DFT results

glassy Mo–W–Si–B (34 at.% Mo, 16 at.% W, 10 at.% Si and 40 at.% B) by DFT (r2SCAN) (remark: a learned potential made the glass; this method failed its lab check) → total thermal conductivity at 300 K 4.76 W/mK, electronic thermal conductivity at 300 K 4.21 W/mK, κph at 300 K 0.55 W/mK
non-crystalline Ti–Ta–Ni (59 at.% Ti, 33 at.% Ta and 8 at.% Ni) by DFT (r2SCAN) (remark: a learned potential made the glass; some cells are partly ordered; this method failed its lab check) → total thermal conductivity at 300 K 5.02 W/mK, electronic thermal conductivity at 300 K 4.47 W/mK, κph at 300 K 0.55 W/mK